DFT results

Hf2Zn3 in I4/mmm was studied in r²SCAN, where its unit cell volume (10 atoms) equals 169.2 Å³. Within PET-MAD-S 1.6 (machine-learned potential), NbSi6V2 in C2/m is found to have a unit cell volume (Z = 2) of 235.9 Å³. C4MoSiTi2 in P3m1 was studied in PET-OMat-S (machine-learned potential), where its unit cell volume equals 100.2 Å³ and its number of atoms in the cell equals 8. Within mBEEF, Ga2LaLuNi4 in P-6m2 is found to have a unit cell volume (Z = 1) of 132.9 Å³. Within r²SCAN, VInO3 in R3c is found to have a unit cell volume (hexagonal axes, Z = 6) of 340.1 Å³. Within PBE, Al3As4P2Sb3 in Cm is found to have a unit cell volume of 600.1 Å³ and a number of formula units Z of 2. Within PBEsol, As2Ga2ORb2 in C2/m is found to have a unit cell volume (14 atoms) of 336.0 Å³ and a volume per atom of 24.00 Å³. Within r2SCANh, CdGeN2 in Pna2_1 is found to have a unit cell volume of 208.2 Å³ and a number of atoms in the cell of 16. Within HSE12s, VPt6Pd in P4/mmm is found to have a unit cell volume (8 atoms) of 117.2 Å³. Within PET-MAD-S 1.6 (machine-learned potential), Mg6SnSiNF in F-43m is found to have a unit cell volume of 649.3 Å³ and a number of atoms in the cell of 40. Within BEEF-vdW, Cl5Ta in C2/m is found to have a unit cell volume of 2183 Å³, a number of formula units Z of 12 and a volume per atom of 30.32 Å³. Ni2GeSi in Pmc21 was studied in MACE-MPA-0 (machine-learned potential), where its unit cell volume equals 102.9 Å³ and its number of atoms in the cell equals 8. CrN2Ta in P4/mmm was studied in PBEsol, where its unit cell volume equals 38.70 Å³ and its number of formula units Z equals 1. Within LDA, HfS3TeZr in P3m1 is found to have a unit cell volume of 138.6 Å³ and a number of formula units Z of 1. Within LDA, Al8C2OS7 in Cm is found to have a unit cell volume of 645.7 Å³ and a number of atoms in the cell of 36. Fe3MnO8Zn2 in C2/m was studied in r2SCAN+U, where its unit cell volume equals 301.3 Å³ and its number of formula units Z equals 2. Within HSE06, BrO2SrTl in P2_1/m is found to have a unit cell volume of 249.8 Å³ and a number of atoms in the cell of 10. hexagonal BMg3N3 was studied in rSCAN, where its unit cell volume equals 171.7 Å³, its number of formula units Z equals 2 and its volume per atom equals 12.27 Å³. Within PBE, AlC2GeHf4 in P-6m2 is found to have a unit cell volume (8 atoms) of 130.7 Å³. LaNaO6Ti2 in P4/mmm was studied in SevenNet-0 (machine-learned potential), where its unit cell volume (10 atoms) equals 119.7 Å³. Within mBEEF, Ag2PdSn in P4/mmm is found to have a unit cell volume (Z = 1) of 70.03 Å³. La4NPS2 in P2/m was studied in r²SCAN, where its unit cell volume (8 atoms) equals 195.2 Å³ and its volume per atom equals 24.40 Å³. Within PBEsol, Mn6ScSi3Sn3 in P-6m2 is found to have a unit cell volume of 191.7 Å³ and a number of formula units Z of 1. Within PBEsol, BaAcO2I in I4mm is found to have a unit cell volume of 262.0 Å³ and a number of formula units Z of 2. Within r²SCAN, Ba2U2O7 in Fd-3m is found to have a unit cell volume of 1521 Å³, a number of formula units Z of 8 and a volume per atom of 17.28 Å³. Br2Cl4LuSc in C2 was studied in LDA, where its unit cell volume equals 422.1 Å³, its number of atoms in the cell equals 16 and its volume per atom equals 26.38 Å³. Ag4Au4Ge in I4/mmm was studied in r²SCAN, where its unit cell volume (18 atoms) equals 313.9 Å³ and its volume per atom equals 17.44 Å³. Within PBEsol, CdBe4SSe4 in R3m is found to have a unit cell volume (hexagonal axes) of 548.9 Å³ and a number of atoms in the cell of 30. cubic F2Pb was studied in PBE+D3, where its unit cell volume (12 atoms) equals 212.0 Å³. 3R-CuInO2 was studied in SG4, where its unit cell volume (hexagonal axes, 12 atoms) equals 164.3 Å³. Pb5Cu10Hg3Zn2S20 in C2 was studied in r²SCAN, where its unit cell volume equals 1726 Å³ and its number of formula units Z equals 2. willemite-II Si3N4 in I-43d was studied in PET-MAD-S 1.6 (machine-learned potential), where its unit cell volume equals 267.7 Å³ and its number of formula units Z equals 4.